First-principles data

MgNi4Cu (space group F-43m) / r2SCAN meta-GGA / L*: 81 / a*: 4 / color parameter b*: 3 / CIELAB chroma C*: 5
Y2Mg6Zr (space group P6/mmm) / r2SCAN meta-GGA / magnetic moment at the Y site: -0.04 μB / magnetic moment at the Zr site: 0.35 μB
Bi2 Ca2 Rh1 (space group C2/m, #12) / r²SCAN+rVV10 / average interband ε₂ between 800 and 2500 nm: 21
F6 Hg2 Tl1 W1 (space group Immm, #71) / PET-MAD-S 1.6 (machine-learned potential) / wavenumber of the lowest-lying optical phonon at the Brillouin zone centre (negative if imaginary): 22.38 cm⁻¹
Cu2 Pt1 Ti1 (space group P2_1/m, #11) / DFT (PBEsol) (remark: doubtful: the average over energy may be far from the value at the Fermi level itself, and can even change the other way) / electronic DOS in a window of about ±0.4 eV centered on the Fermi energy: 0.566 states/eV per atom
Ca1 Ge2 Pt1 (space group Immm, #71) / r²SCAN+SOC (remark: The undoped crystal's own electrons and holes change the coefficient by 10 μV/K or more up to 10²¹ per cm³ at 300 K, up to 10²¹ at 600 K and up to 10²¹ at 900 K, and the second set's often at heavier doping and lower temperature too. Those values, of which some even have their sign reversed, hang on the overlap, and on giving electrons and holes the same relaxation time. HSE06 gives these bands no gap) / σaa/τ at zero doping and T = 300 K: 430 ×10¹⁸ per Ω m s / σaa/τ at zero doping and T = 600 K: 430 ×10¹⁸ per Ω m s / σaa/τ at zero doping and T = 900 K: 430 ×10¹⁸ per Ω m s / intrinsic electrical conductivity in the b direction divided by the relaxation time at 300 K: 110 ×10¹⁸ per Ω m s / intrinsic electrical conductivity in the b direction divided by the relaxation time at 600 K: 110 ×10¹⁸ per Ω m s / intrinsic electrical conductivity in the b direction divided by the relaxation time at 900 K: 110 ×10¹⁸ per Ω m s
Os4 Ta1 Ti5 (space group P4/mmm, #123) / r2SCAN meta-GGA / g(EF): 0.45 per eV per atom
ordered In0.5Ga0.5Se (space group P3m1, #156), external pressure of 1.5 GPa / vdW-DF3-opt1 / theoretical Eg (direct): 0.261 eV
KI4 (space group P1) / r²SCAN+rVV10 / cell volume per atom: 44.9 Å³/atom
B3 La1 O6 (space group C2/c, #15) / DFT (PBEsol) / magnetic moment per atom: 0.00 μB per atom
Se3 Sn1 Te1 Zr1 (space group Pm, #6) / r²SCAN+rVV10 / cell volume per atom: 28.1 Å³/atom
B1 Nb1 S1 (space group R-3m, #166) / r²SCAN+rVV10 / partial DOS of Nb 4d states at EF per eV and Nb atom: 0.43 / partial DOS of B 2p states at EF per eV and B atom: 0.044 / partial DOS of S 3p states at EF per eV and S atom: 0.093